Calculated properties

Within r2SCAN, orthorhombic V$_{2}$RuIr [Amm2, orthorhombic] is found to have a ΔE$_{hull}$ of 18 meV per atom, an E$_{coh}$ per atom of 6.14 eV atom⁻¹, an electronic DOS g(E$_{F}$) of 0.58 per eV per atom, a bare Sommerfeld coefficient of 5.48 mJ/(mol K²), a density of 12.08 g/cm3 and a formation enthalpy with spin-orbit coupling of -0.454 eV atom⁻¹.
Within r2SCAN, monoclinic Y$_{2}$ScIn [P2$_{1}$/m, monoclinic] is found to have a ΔE$_{hull}$ of 43 meV per atom, an E$_{coh}$ per atom of 4.00 eV atom⁻¹, an electronic DOS g(E$_{F}$) of 0.65 per eV per atom, a bare Sommerfeld coefficient of 6.12 mJ/(mol K²) and a density of 5.01 g/cm3.
Within r2SCAN, tetragonal LiTh$_{2}$Ir$_{4}$Si$_{3}$ [P$\bar{4}$m2, tetragonal] is found to have a ΔE$_{hull}$ of 1 meV per atom, an E$_{coh}$ per atom of 6.65 eV atom⁻¹, an electronic DOS g(E$_{F}$) of 0.55 per eV per atom, a bare Sommerfeld coefficient of 13.0 mJ/(mol K²), a density of 12.76 g/cm3 and a formation enthalpy with spin-orbit coupling of -1.049 eV atom⁻¹.
Within r2SCAN, tetragonal La$_{4}$Zn$_{3}$Ge [P4/mmm, tetragonal] is found to have a ΔE$_{hull}$ of 90 meV per atom, an E$_{coh}$ per atom of 3.44 eV atom⁻¹, an electronic DOS g(E$_{F}$) of 0.96 per eV per atom, a bare Sommerfeld coefficient of 18.16 mJ/(mol K²) and a density of 6.42 g/cm3.
tetragonal Mg$_{2}$NiPt [I4/mmm, tetragonal] was studied in r2SCAN, where its ΔE$_{hull}$ equals 43 meV per atom, its E$_{coh}$ per atom equals 3.97 eV atom⁻¹, its electronic DOS g(E$_{F}$) equals 0.24 per eV per atom, its bare Sommerfeld coefficient equals 2.28 mJ/(mol K²), its density equals 8.59 g/cm3 and its formation enthalpy with spin-orbit coupling equals -0.513 eV atom⁻¹.
Within r2SCAN, orthorhombic Ba$_{2}$Au$_{3}$Ga [Fmmm, orthorhombic] is found to have a ΔE$_{hull}$ of 44 meV per atom, an E$_{coh}$ per atom of 3.60 eV atom⁻¹, an electronic DOS g(E$_{F}$) of 0.66 per eV per atom, a bare Sommerfeld coefficient of 9.30 mJ/(mol K²), a density of 9.12 g/cm3 and a formation enthalpy with spin-orbit coupling of -0.734 eV atom⁻¹.
Within r2SCAN, tetragonal ThGeS [I4/mmm, tetragonal] is found to have a ΔE$_{hull}$ of 0.0 meV per atom, an E$_{coh}$ per atom of 5.84 eV atom⁻¹, an electronic DOS g(E$_{F}$) of 0.22 per eV per atom, a bare Sommerfeld coefficient of 1.53 mJ/(mol K²), a density of 8.28 g/cm3 and a formation enthalpy with spin-orbit coupling of -1.583 eV atom⁻¹. In experiments on ThGeS (tetragonal, P4/nmm), the density is 8.4 g/cm³ (powder, X-ray density).
trigonal CaBiIrO$_{6}$ [P$\bar{3}$1c, trigonal] was studied in r2SCAN, where its ΔE$_{hull}$ equals 101 meV per atom, its E$_{coh}$ per atom equals 4.54 eV atom⁻¹, its electronic DOS g(E$_{F}$) equals 0.28 per eV per atom, its bare Sommerfeld coefficient equals 5.94 mJ/(mol K²), its density equals 7.47 g/cm3 and its formation enthalpy with spin-orbit coupling equals -1.323 eV atom⁻¹.
Within r2SCAN+rVV10, orthorhombic Sr2MnAlSe5 [#36] is found to have a ΔE$_{hull}$ of 59 meV per atom, an E$_{coh}$ per atom of 4.26 eV atom⁻¹, an electronic DOS g(E$_{F}$) of 0.38 per eV per atom, a bare Sommerfeld coefficient of 8.10 mJ/(mol K²) and a density of 4.82 g/cm3.
Within r2SCAN+rVV10, SnTe5 [P2/m] is found to have a ΔE$_{hull}$ of 42 meV per atom, an E$_{coh}$ per atom of 2.72 eV atom⁻¹, an electronic DOS g(E$_{F}$) of 0.40 per eV per atom, a bare Sommerfeld coefficient of 5.70 mJ/(mol K²), a density of 6.51 g/cm3 and a formation enthalpy with spin-orbit coupling of -0.054 eV atom⁻¹.
Within r2SCAN, tetragonal Y$_{2}$NiPt$_{4}$Al$_{3}$ [P$\bar{4}$m2, tetragonal] is found to have a ΔE$_{hull}$ of 88 meV per atom, an E$_{coh}$ per atom of 5.71 eV atom⁻¹, an electronic DOS g(E$_{F}$) of 0.50 per eV per atom, a bare Sommerfeld coefficient of 11.7 mJ/(mol K²), a density of 10.28 g/cm3 and a formation enthalpy with spin-orbit coupling of -1.058 eV atom⁻¹.
Within r2SCAN, Ag6AuIn [P4/mmm] is found to have a ΔE$_{hull}$ of 24 meV per atom, an E$_{coh}$ per atom of 2.93 eV atom⁻¹, an electronic DOS g(E$_{F}$) of 0.26 per eV per atom, a bare Sommerfeld coefficient of 4.96 mJ/(mol K²), a density of 11.16 g/cm3 and a formation enthalpy with spin-orbit coupling of -0.051 eV atom⁻¹.
Within r2SCAN, Hf3NiCu2Zn3 [P-62m] is found to have a ΔE$_{hull}$ of 42 meV per atom, an E$_{coh}$ per atom of 4.28 eV atom⁻¹, an electronic DOS g(E$_{F}$) of 0.72 per eV per atom, a bare Sommerfeld coefficient of 15.30 mJ/(mol K²), a density of 10.95 g/cm3 and a formation enthalpy with spin-orbit coupling of -0.291 eV atom⁻¹.
hexagonal Ti$_{3}$RhPdIn$_{3}$ [P$\bar{6}$, hexagonal] was studied in r2SCAN, where its ΔE$_{hull}$ equals 11 meV per atom, its E$_{coh}$ per atom equals 4.35 eV atom⁻¹, its electronic DOS g(E$_{F}$) equals 0.72 per eV per atom, its bare Sommerfeld coefficient equals 13.52 mJ/(mol K²) and its density equals 8.09 g/cm3.
YMnSi2 [Cmcm] was studied in r2SCAN, where its ΔE$_{hull}$ equals 0.0 meV per atom, its E$_{coh}$ per atom equals 4.82 eV atom⁻¹, its electronic DOS g(E$_{F}$) equals 0.27 per eV per atom, its bare Sommerfeld coefficient equals 2.60 mJ/(mol K²) and its density equals 4.94 g/cm3.
Within r2SCAN, La3Ga2Al3 [Cmcm] is found to have a ΔE$_{hull}$ of 41 meV per atom, an E$_{coh}$ per atom of 4.13 eV atom⁻¹, an electronic DOS g(E$_{F}$) of 0.60 per eV per atom, a bare Sommerfeld coefficient of 11.28 mJ/(mol K²) and a density of 5.08 g/cm3.